{"compound": "Ac2AsO2", "space_group": "P-1", "method": "DFT (r2SCAN)", "formation energy from the elements [eV per atom]": -2.87}
{"compound": "monoclinic Cs₂La₂PaS₆", "space_group": "C2/m", "method": "r2SCAN+rVV10", "formation energy from the elements [eV per atom]": -2.11}
{"compound": "BeCdGe2As4", "space_group": "I-4", "method": "hybrid DFT (HSE06)", "formation energy from the elements [eV per atom]": -0.15}
{"compound": "triclinic Au₈In₂Bi", "space_group": "P1̄", "method": "DFT (r2SCAN)", "formation energy from the elements [eV per atom]": -0.06}